{"compound": "tetragonal GaZrSe", "space_group": "I4/mmm, #139", "method": "r²SCAN+rVV10", "total magnetic moment [μB/formula unit]": 0.00}